MgZrPd2 (Cmmm) | revTPSS (remark: doubtful: it includes the strain energy of another functional's geometry) | E_form -0.62 eV atom⁻¹
TaAu (No. 129), superlattice with a 4 + 4 repeat | r2SCAN | E_form -0.09 eV atom⁻¹